DFT results

Within r²SCAN + spin-orbit coupling, tetragonal Cu₄TiSe₄ (I4̄2m) (remark: The undoped crystal's own electrons and holes change the coefficient by 10 μV/K or more up to 10¹⁸ per cm³ at 900 K, and the second set's often at heavier doping and lower temperature too. Those values hang on the gap, and on giving electrons and holes the same relaxation time. r2SCAN usually makes a gap too narrow. HSE06 gives these bands a gap of 2.05 eV) is found to have an equilibrium electron-hole pair density of the undoped crystal at 900 K of 1.6e+17 cm^-3.
Within DFT (r2SCAN), BaLaCuO3 (Cmcm) is found to have a zz component of the Ba electric-field-gradient tensor in its principal axis system of -2.04 ×10²¹ V/m², a barium electric field gradient (EFG) asymmetry parameter of 0.08, a Ba quadrupolar coupling constant CQ (absolute value) of 11.6 MHz, a highest Ba NQR frequency of 5.82 MHz, a zz component of the La electric-field-gradient tensor in its principal axis system of 20.9 ×10²¹ V/m² and a lanthanum electric field gradient (EFG) asymmetry parameter of 0.70.
tetragonal BaMg₄In₈ (I4/mmm) was studied in DFT (r2SCAN), where its interband contribution to ε2 at 0.5 eV equals 124, its interband contribution to ε2 at 0.75 eV equals 79, its interband contribution to ε2 at 1 eV equals 50, its interband contribution to ε2 at 1.25 eV equals 37, its interband contribution to ε2 at 1.5 eV equals 29 and its interband contribution to ε2 at 2 eV equals 26.
hexagonal Ba₃Ca₃As₄P₂ (P6̄2m) was studied in r²SCAN+rVV10, where its phonon cutoff frequency equals 304 cm-1, its phonon band center equals 140 cm-1, its equivalent Debye temperature for the first phonon frequency moment equals 269 K, its largest phonon band gap equals 30 cm-1, its zero-point energy equals 26.1 meV/atom and its constant-volume specific heat (Cv, 298 K) equals 0.320 J/g·K.
orthorhombic LiFeN (Pnma) was studied in r²SCAN shifted to the HSE06 gap, where its static index of refraction (electronic only) equals 3.63, its optical permittivity ε_opt equals 13.2, its RI at 589 nm equals 3.36, its Δn (long-wavelength limit) equals 1.199, its birefringence value (Δn) at λ = 589 nm equals 1.217 and its direct absorption onset at α = 1 μm⁻¹ equals 0.86 eV.
Within DFT-PBEsol, cubic Ir₇In (Fm3̄m) is found to have an average volume per atom of 14.6 Å^3/atom.
Within r²SCAN+rVV10 with HSE06 band edges, mercury-site lithium in monoclinic Cu₂HgGeTe₂Se₂ (C2) (defect formation energy minimized over growth conditions) is found to have a formation energy at the VBM for charge state 0 of 0.42 eV and a formation energy at the VBM for charge state -1 of 0.48 eV.
Within DFT (r2SCAN), orthorhombic Mg₅Ga₃ (Cmmm) is found to have an interband contribution to ε2 at 3 eV of 9.1 and an interband contribution to ε2 at 5 eV of 1.5.
Within r²SCAN with HSE06 band edges, P vacancy in CaIn2P2 (P63/mmc) is found to have a ZPL (e⁻ capture at q = 0) of 0.69 eV, a relaxation energy for electron capture in charge state 0 of 0.29 eV, an average phonon energy ⟨ħω⟩ for electron trapping at a defect of charge 0 of 21 meV, a lower bound on the electron–phonon coupling strength (Huang–Rhys S) for electron capture at defect charge 0 of 13.7, a classical NMP barrier (e⁻ capture, initial charge state 0) of 0.13 eV and a photoluminescence peak energy for radiative recombination of a conduction-band electron with the defect in charge state 0 of 0.40 eV.
triclinic ZnVP₂O₇ (P1̄) was studied in r²SCAN + spin-orbit coupling, where its magnetocrystalline anisotropy constant equals 0.020 MJ/m³ and its magnetocrystalline anisotropy energy equals 0.015 meV per magnetic atom.
Within DFT (r2SCAN), Ca2Ni4ZnGa3 (P-4m2) is found to have a plasma energy ħω_p of 4.43 eV, a Fermi-surface rms average of vF of 4.91 ×10⁵ m/s, a ρλ of 13.4 ×10⁻¹⁶ Ω m², a minimum unscreened plasma frequency of 3.96 eV, a plasma frequency along the direction where it is highest of 4.65 eV and a ρ0λ along the best axis of 11.7 ×10⁻¹⁶ Ω m².
monoclinic Cu₂Au₅Zn₂ (C2/m) was studied in DFT (r2SCAN), where its real part ε1 of the complex permittivity for 633 nm light equals -18 and its optical dielectric constant (imaginary part, 633 nm) equals 9.2.